First-principles data

La₂AsSe (space group P4/mmm) | PET-OMAD-S (machine-learned potential) | unit cell volume 112.9 Å³ | number of formula units Z 1
AlBCTe (space group P3m1) | r2SCAN+rVV10 | conventional cell volume (4 atoms) 60.84 Å³ | volume per atom 15.21 Å³
Co₂AgAl (space group P3m1) | HSE06 | conventional cell volume (4 atoms) 57.33 Å³
Mg₄NbRh₄Ga (space group Amm2) | r2SCAN | cell volume 314.2 Å³ | number of formula units Z 2